- ordered Ta0.5Nb0.5W0.5Mo0.5 (space group P4/nmm): PET-MAD-S 1.6 (machine-learned potential) total energy with respect to the P4mm-ordered phase -1.417 meV atom⁻¹